Computed values

formula, symmetry, theory, remark, result
YbCu₂Mo₃O₁₂, P2₁/m, r²SCAN+U, -, N(E_F) 0.36 per eV per atom; γ_band 15.3 mJ/(mol K²); volumetric mass density 5.34 g/cc; ΔH_f (incl. SOC) -1.971 eV per atom; total DOS at the Fermi energy calculated with SOC 0.43 per eV per atom
copper cobaltite (CuCo2O4), R3m, r²SCAN+U, -, N(E_F) 0.28 per eV per atom; γ_band 4.62 mJ/(mol K²); volumetric mass density 6.12 g/cc
a-ZrCuAl (atomic ratio Zr:Cu:Al = 67:28:5), -, r2SCAN, a learned potential made the glass, N(E_F) 0.93 per eV per atom; γ_band 2.6 ×10⁻⁴ k_B/K per atom
Sm₃Ga₂, I4/mcm, r2SCAN, -, N(E_F) 0.44 per eV per atom; γ_band 5.15 mJ/(mol K²); volumetric mass density 7.37 g/cc
amorphous Ti60Ta20Zr20, -, r2SCAN, a learned potential made the glass; some cells are partly ordered, N(E_F) 1.2 per eV per atom; γ_band 3.5 ×10⁻⁴ k_B/K per atom
a-NbCuNiTiZr (atomic ratio Nb:Cu:Ni:Ti:Zr = 30:20:20:15:15), -, r2SCAN, a learned potential made the glass, N(E_F) 0.89 per eV per atom; γ_band 2.5 ×10⁻⁴ k_B/K per atom
a-TiCuB (atomic ratio Ti:Cu:B = 57:33:10), -, r2SCAN, a learned potential made the glass, N(E_F) 0.89 per eV per atom; γ_band 2.5 ×10⁻⁴ k_B/K per atom
amorphous Ta67N33, -, r2SCAN, a learned potential made the glass; some cells are partly ordered, N(E_F) 0.43 per eV per atom; γ_band 1.2 ×10⁻⁴ k_B/K per atom
amorphous Ca70Mg20La10, -, r2SCAN, a learned potential made the glass, N(E_F) 1.1 per eV per atom; γ_band 3.1 ×10⁻⁴ k_B/K per atom
glassy WZrN (atomic ratio W:Zr:N = 62:21:17), -, r2SCAN, a learned potential made the glass; some cells are partly ordered, N(E_F) 0.58 per eV per atom; γ_band 1.7 ×10⁻⁴ k_B/K per atom
a-ZrNi (atomic ratio Zr:Ni = 54:46), -, r2SCAN, a learned potential made the glass, N(E_F) 0.88 per eV per atom; γ_band 2.5 ×10⁻⁴ k_B/K per atom
BaW₄O₁₂, Im3̄m, r²SCAN+U, -, N(E_F) 0.17 per eV per atom; γ_band 6.6 mJ/(mol K²); volumetric mass density 7.65 g/cc; total DOS at the Fermi energy calculated with SOC 0.16 per eV per atom